Crystal; Symmetry; Functional; γ [mJ/(mol K²)]
SrNbO₃; P4/mbm; PBEsol+DMFT; 4.640
orthorhombic MnAl₆; -; PBEsol+DMFT; 5.425